Simulation summary

At the r²SCAN+SOC level, Ni5SbGe2S8 (I-4m2) (far pair) (remark: doubtful: it includes the strain energy of another functional's geometry) shows a pair interaction energy (negative = attractive) of -0.162 eV. At the r2SCAN level, Mg7Rh2In2 (Immm, no. 71) shows a reflectance at 450 nm of 61 %, a reflectance at 550 nm of 58 %, a reflectance at 633 nm of 57 % and a reflectance at 650 nm of 58 %. According to HSE06 + spin-orbit coupling, conduction electrons in Ag2SiSe3 (Cmc2_1, no. 36) has a thermopower at 900 K for a doping level of 1e+18 cm⁻³ of -419 μV/K, a thermopower at 900 K for a doping level of 1e+19 cm⁻³ of -229 μV/K and a thermopower at 900 K for a doping level of 1e+20 cm⁻³ of -89 μV/K. At the r²SCAN+rVV10 level, I-42d ZnSnAs2(110) on P-4m2 AlInP2(112) [zincblende (110)], fit 3 shows an ideal work of separation of 1.74 J/m², a smallest atom-to-atom distance between the two slabs of 2.33 Å and an interface dipole Δ of 0.00 eV. According to HSE06, the O 1s photoelectron line of pyrochlore lutetium titanate (Fd-3m, no. 227) has an E_B measured from E_VBM of 526.45 eV. According to PBEsol, YLuSc2O6 (P-3m1) has an enthalpy of formation of -3.6 eV per atom. At the HSE06+D3 level, hexachlorobenzene (C6Cl6) shows a calculated minimum vertical gap between the valence and conduction bands of 4.54 eV, a D_calc of 2.11 g/cm^3 and a decomposition energy ΔE_d (compound minus competing phases) of 71 meV per atom. According to r2SCAN, Tl3V5O14 (P31m, no. 157) has a maximum phonon wavenumber of 1052 cm⁻¹, a zone-center wavenumber ν_LO of the highest longitudinal mode of 1050 cm⁻¹, an average phonon frequency of 355 cm⁻¹, a Θ_D from the first moment of the phonon DOS of 681 K, a largest phonon band gap of 121 cm⁻¹ and a zero-point energy (ZPE) of 66.0 meV per atom. At the r2SCAN level, Cu2MgF6 (Pnnm, no. 58) shows a centroid of the Cu-projected phonon DOS of 209 cm⁻¹, a centroid of the Mg-projected phonon DOS of 339 cm⁻¹ and a centroid of the F-projected phonon DOS of 300 cm⁻¹. According to r²SCAN+rVV10, C15H17NO3 (P2_1, no. 4) has an average volume per atom of 8 Å³ per atom. According to HSE06, BeB2O4 (Cc) has a calculated energy band gap of 9.8 eV. At the r2SCAN level, NaLiNb2Se4 (P-3m1, no. 164) shows an enthalpy of formation of -1.2 eV per atom. According to r2SCAN, La2MgPd3As4 (P-4m2, no. 115) has a La-5d N(E_F) per eV per La atom of 0.32, a La-4f N(E_F) per eV per La atom of 0.11, a Pd-4d N(E_F) per eV per Pd atom of 0.35, an As-4s N(E_F) per eV per As atom of 0.041 and an As-4p N(E_F) per eV per As atom of 0.38. According to r2SCAN, Ba3Zn2Ge2 (C2/m, no. 12) has a ⟨ε_2^inter⟩ (800–2500 nm) of 17. According to r²SCAN+rVV10, the NiAl(110)/GaF3(10-14) interface has a shortest nearest-neighbour distance across the interface of 1.77 Å and an interface dipole Δ of -2.55 eV. At the r²SCAN+rVV10 level, BaPdSb (I41md) shows a spectral width of the hyperbolic regime of 0.00 eV and a ⟨ε_2^inter⟩ (800–2500 nm) of 16. According to r²SCAN+rVV10, melt-quenched amorphous 53.6La2O3–40HfO2–6.4Ta2O5 (mol%) (remark: a learned potential made the glass) has a constant-volume specific heat (harmonic approximation, 100 K) of 0.151 kJ/(kg K), a constant-volume specific heat (harmonic approximation, 150 K) of 0.213 kJ/(kg K), a constant-volume specific heat (harmonic approximation, 200 K) of 0.257 kJ/(kg K), a constant-volume specific heat (harmonic approximation, 250 K) of 0.287 kJ/(kg K), a constant-volume specific heat (harmonic approximation, 300 K) of 0.308 kJ/(kg K) and a constant-volume specific heat (harmonic approximation, 400 K) of 0.334 kJ/(kg K). According to PBEsol, YSc2InN4 (P4/mmm, no. 123) (-1% (001) biaxial strain) has a total energy per atom referenced to zero strain of 3.302 meV per atom and an avg. in-plane stress (+ = tension) of -4.188 GPa. According to PBEsol, Fe2CoNi4W (P4/mmm, no. 123) (superlattice with a 1 + 1 repeat) has an enthalpy of formation of 0.0 eV per atom. At the r2SCAN level, Ca2OsH6 (Fm-3m, no. 225) shows a main component V_zz of the EFG tensor at Ca of 0.00 ×10²¹ V/m², a main component V_zz of the EFG tensor at Os of 0.00 ×10²¹ V/m², a main component V_zz of the EFG tensor at H of 1.03 ×10²¹ V/m², an electric field gradient asymmetry η at the hydrogen nucleus of 0.00, a size of the H NMR quadrupolar coupling C_Q of 0.071 MHz and a maximum hydrogen nuclear quadrupole resonance (NQR) frequency of 0.053 MHz. According to r²SCAN+U, BaSr2CoO5 (I4/mcm) has a calculated energy band gap of 0.7 eV. According to r²SCAN+rVV10, LaPdBi2 (I4/mmm, no. 139) has a plasma frequency of 3.89 eV, a root-mean-square Fermi velocity of 5.26 ×10⁵ m/s, a ρ_0 × λ of 18.7 ×10⁻¹⁶ Ω m², a minimum plasma frequency of 2.78 eV, a maximum Drude plasma frequency of 4.34 eV and a product of bulk resistivity and mean free path (ρ_0λ) along the optimal axis of 15.5 ×10⁻¹⁶ Ω m². At the EAM (force field) level, L12 Au3Ni shows an average volume per atom of 16 Å³ per atom. According to r2SCAN, Na2MoO3(SeO3) (P2_13, no. 198) has a rigidity modulus of 24.9 GPa, an E-modulus of 63.4 GPa, a Poisson's ratio σ of 0.27, a D_calc of 3.63 g/cm^3, an inverse volume compressibility of 47.0 GPa and an elastic anisotropy index Aᵁ of 0.35.